CrB-type ZrAl in Cmcm, neutral Zr vacancy, Zr-rich by r2SCAN → formation energy of the unrelaxed defect 3.79 eV
CuAl2-type Ta2Ni in I4/mcm, neutral Ta vacancy (VTa), μ_Ta at the Ta-rich limit by r2SCAN (remark: ends as Ni on Ta's site beside a vacancy of Ni) → formation energy of the unrelaxed defect 4.07 eV, total moment difference (final − initial) 0.0 μ_B
CH3CsN2O in P2_12_12_1, neutral O vacancy (VO), μ_O at the O-rich limit by r2SCAN+rVV10 → formation energy of the unrelaxed defect 4.72 eV, total moment difference (final − initial) 0.0 μ_B
ordered PbZr0.25Ti0.75O3 in I4mm, neutral Zr vacancy (VZr), μ_Zr at the Zr-rich limit by r2SCAN → formation energy of the unrelaxed defect 17.40 eV, total moment difference (final − initial) 2 μ_B
La2ZnO4 (lanthanum zinc oxide) in Pnma, neutral La vacancy (VLa), La-rich growth conditions, 4c site at fractional coordinates (0.11, 0.25, 0.59) by r2SCAN → formation energy of the unrelaxed defect 15.42 eV, total moment difference (final − initial) 1 μ_B
Ag3SnP7 in P21/m, neutral Ag vacancy, site 2e at 0.07 0.25 0.33, Ag-rich by r2SCAN → formation energy of the unrelaxed defect 1.15 eV
L10 NiCu in P4/mmm, neutral Ni vacancy, Ni-rich by r2SCAN → formation energy of the unrelaxed defect 1.09 eV, total moment difference (final − initial) -0.4 μ_B
La2Cu2Al intermetallic in C2/c, neutral Cu vacancy (VCu), μ_Cu at the Cu-rich limit by r2SCAN → formation energy of the unrelaxed defect 0.76 eV, total moment difference (final − initial) 0.0 μ_B
Nb2O2(Se2O5)(SeO3)2 in Pc, neutral O vacancy (VO), Wyckoff position 2a at (0.68, 0.25, 0.96), O-rich limit by r2SCAN → formation energy of the unrelaxed defect 2.36 eV, total moment difference (final − initial) 0.0 μ_B
CdZnS2 in Pmc21, neutral S vacancy, site 2b at 0.5 0.35 0.85, S-rich by r2SCAN → formation energy of the unrelaxed defect 4.07 eV, total moment difference (final − initial) 0.0 μ_B
BaTa2O6 (barium tantalum oxide) in P-31m, neutral Ba vacancy (VBa), μ_Ba at the Ba-rich limit by r2SCAN → formation energy of the unrelaxed defect 12.67 eV
Rh2B (rhodium boride) in Pnma, neutral Rh vacancy (VRh), Rh-rich growth conditions, 4c site at fractional coordinates (0.12, 0.25, 0.6) by r2SCAN → formation energy of the unrelaxed defect 1.92 eV, total moment difference (final − initial) 0.0 μ_B
Zr2V2C3 (zirconium vanadium carbide) in C2/m, neutral vanadium vacancy (Vac_V), μ_V at the V-rich limit by r2SCAN → formation energy of the unrelaxed defect 5.22 eV, total moment difference (final − initial) 0.0 μ_B
Dy2Pd2Pb in P4/mbm, neutral Pd vacancy, Pd-rich by r2SCAN → formation energy of the unrelaxed defect 1.69 eV, change in total magnetization ΔM (4f moments not counted) 0.0 μ_B
Ti6GaC4 in Cmcm, neutral Ti vacancy, site 4c at 0 0.14 0.25, Ti-rich by r2SCAN → formation energy of the unrelaxed defect 4.10 eV
SrGa2S4 (strontium gallium sulfide) in Cccm, neutral S vacancy (VS), lattice site 8l, (x, y, z) = (0.23, 0.91, 0), sulfur-rich environment by r2SCAN → formation energy of the unrelaxed defect 3.64 eV, total moment difference (final − initial) 0.0 μ_B
CsMn(SCN)3 in P2_1/c, neutral C vacancy (VC), 4e (0.04, 0.6, 0.08), C-rich environment by r2SCAN → formation energy of the unrelaxed defect 5.11 eV, total moment difference (final − initial) 2 μ_B
Mo3Al8 in C2/m, neutral Al vacancy, site 4i at 0.46 0 0.18, Al-rich by r2SCAN → formation energy of the unrelaxed defect 2.95 eV
Sc2Rh5SiB2 in P4/mbm, neutral Sc vacancy (VSc), μ_Sc at the Sc-rich limit by r2SCAN → formation energy of the unrelaxed defect 3.78 eV, total moment difference (final − initial) 0.0 μ_B
TmNi2P2 in I4/mmm, neutral Tm vacancy, Tm-rich by r2SCAN → formation energy of the unrelaxed defect 3.76 eV, change in total magnetization ΔM (4f moments not counted) 0.0 μ_B
Mo15S19 (molybdenum sulfide) in P6_3/m, neutral Mo vacancy (VMo), under Mo-rich conditions, 12i site with fractional coordinates 0.17, 0.68, 0.13 by r2SCAN → formation energy of the unrelaxed defect 3.06 eV
CuAl2-type Cr2B, neutral Cr vacancy (VCr), μ_Cr at the Cr-rich limit by r2SCAN → formation energy of the unrelaxed defect 3.12 eV, total moment difference (final − initial) 0.0 μ_B
Y8SiTe3Se3 in R-3m, neutral Y vacancy (VY), Y-rich growth conditions, 6c site at fractional coordinates (0, 0, 0.26) by r2SCAN+rVV10 → formation energy of the unrelaxed defect 1.17 eV
Y2NiPt3Si4 (yttrium nickel platinum silicide) in P-4m2, neutral Pt vacancy (VPt), 1b site (0.5, 0.5, 0), under Pt-rich conditions by r2SCAN → formation energy of the unrelaxed defect 2.89 eV, total moment difference (final − initial) 0.0 μ_B